DFT results

Al₄AsN₂P (space group I4̄2m, #121) by SG4 => cell volume 240.4 Å³, number of formula units Z 2
O₃Sb₂ (space group Cmc2₁, #36) by r2SCAN+rVV10 => volume of the unit cell (Z = 4) 344.2 Å³
Ba₂Mg₃Sb₃Sn (space group P3̄m1, #164) by DFT-r2SCAN => volume of the unit cell (18 atoms) 595.1 Å³
Co2Pt3Ni (space group C2/m) by SevenNet-0 (machine-learned potential) => unit cell volume 163.4 Å³, number of formula units Z 2
Al₇Ti₆ (space group P4/m, #83) by DFT-r2SCAN => volume of the conventional unit cell 416.0 Å³, number of formula units Z 2
CMoN₃Nb₃ (space group Pmm2, #25) by PET-OMat-S (machine-learned potential) => unit cell volume 87.43 Å³, number of atoms in the cell 8
Gd3O3N (space group P-31m) by DFT-r2SCAN => unit cell volume 221.3 Å³, number of formula units Z 2
MgBi2O6 (space group P42/mnm) by SOGGA => unit cell volume 229.6 Å³, number of atoms in the cell 18
Mg₅O₆Zn (space group P6̄m2, #187) by SevenNet-0 (machine-learned potential) => unit cell volume (Z = 1) 137.1 Å³
CdCu₂SnTe₄ (space group I4̄2m, #121) by BEEF-vdW => unit-cell volume (Z = 2) 513.1 Å³
BiBrCa₂ (space group R3̄m, #166) by MS0 => unit cell volume (hexagonal axes) 401.7 Å³, number of formula units Z 3, volume per atom 33.47 Å³
La2MgTiO6 (space group P21/c) by DFT-r2SCAN => unit cell volume (Z = 2) 244.2 Å³
GeSi₂Sn (space group P3m1, #156) by OFR2 => cell volume V (4 atoms) 95.17 Å³
As₂Cu₃GeMn₃ (space group P6̄2m, #189) by DFT-r2SCAN => unit cell volume 133.3 Å³, number of formula units Z 1
BaO₅PdY₂ (space group P4/mbm, #127) by DFT-r2SCAN => volume of the unit cell (Z = 2) 249.8 Å³
CsCl-type RuSi (space group Pm3̄m, #221) by DFT-PBE => unit cell volume 25.32 Å³, number of formula units Z 1
Ca₂F₆Mg (space group I4/mmm, #139) by DFT-PBEsol => volume of the conventional unit cell 220.2 Å³, number of atoms in the cell 18, volume per atom 12.23 Å³
1T-CCl₂Sc₂ by rVV10 => cell volume V 91.38 Å³, number of atoms in the cell 5
AlMnSi (space group I4mm, #107) by TM => cell volume 70.97 Å³, number of atoms in the cell 6
Eu2Os3B5 (space group C2) by DFT-PBE => unit cell volume (20 atoms) 287.6 Å³
Gd3SnS (space group Pm-3m) by MACE-MPA-0 (machine-learned potential) => unit cell volume (5 atoms) 142.9 Å³
Sc6AsS4 (space group Cmcm) by DFT-r2SCAN => unit cell volume 817.1 Å³, number of atoms in the cell 44
Pd2Ni3In2 (space group C2/m) by MACE-MPA-0 (machine-learned potential) => unit cell volume 207.5 Å³, number of formula units Z 2
BaGa₂H₂ (space group P3̄m1, #164) by PET-OMat-S (machine-learned potential) => cell volume (Z = 1) 89.68 Å³
LuNaTe₂ (space group R3̄m, #166) by DFT-PBEsol => unit cell volume (hexagonal axes, Z = 3) 356.2 Å³, volume per atom 29.68 Å³
AuCu3-type YIn3 (space group Pm-3m) by DFT-PBEsol => volume of the unit cell 95.54 Å³, number of atoms in the cell 4
BiI₂LaO₂ (space group P4mm, #99) by r2SCAN+rVV10 => cell volume 153.1 Å³, number of formula units Z 1
CdHgSSe (space group Cc, #9) by Stillinger-Weber (force field) => unit cell volume (16 atoms) 422.5 Å³
AuBiRa (space group P6₃/mmc, #194) by r2SCAN+rVV10 => volume of the conventional unit cell 410.6 Å³, number of formula units Z 4
GdPdSn (space group P6̄2m, #189) by PET-OMat-S (machine-learned potential) => volume of the unit cell 203.3 Å³, number of formula units Z 3
Au₅PdSc₆ (space group Cmmm, #65) by DFT-r2SCAN => unit-cell volume (24 atoms) 459.6 Å³, volume per atom 19.15 Å³
Sc₂Se₃ (space group Fddd, #70) by SG4 => unit cell volume (Z = 16) 1850 Å³